Computed values

| Crystal | Functional | Remark | Total dielectric constant (electronic + ionic) |
|---|---|---|---|
| amorphous B75N16C9 at 2.434 g/cm³ | r²SCAN | a learned potential made the glass | 13.122 |